Calculated properties

Q: What does r2SCAN+rVV10 give for the (201) surface of Th4AuBi2As (P4/mmm)?
A: The surface formation energy is 1.02 J/m2.